Simulation summary

Y4Ni4In [C2/m, #12] by r2SCAN meta-GGA → L* (CIELAB colour) 80, color coordinate a* 2, CIELAB b* 3, C* (CIELAB color) 3
La7Zn3N2 [Cmmm] by r2SCAN meta-GGA → L* (CIELAB colour) 82, color coordinate a* -2, CIELAB b* 5, C* (CIELAB color) 6
Y4In5 [P63/mcm] by r2SCAN meta-GGA → L* (CIELAB colour) 83, color coordinate a* -1, CIELAB b* 5, C* (CIELAB color) 6
Zn5Al [Cmmm] by r2SCAN meta-GGA → L* (CIELAB colour) 94, color coordinate a* 7, CIELAB b* 7, C* (CIELAB color) 10